Calculated properties

## Cs3Bi7O9Te3 (#147)
r²SCAN results
unit cell volume (44 atoms): 1299 Å³
volume per atom: 29.52 Å³